Pb$_3$CdSe$_4$ in Amm2, 2 GPa by HSE06 (remark: doubtful) -> absorption index k at 589 nm 1.106
ε-iron monosilicide in P2$_1$3 by HSE06 (remark: doubtful: two programs disagree under PBEsol) -> absorption index k at 589 nm 0.352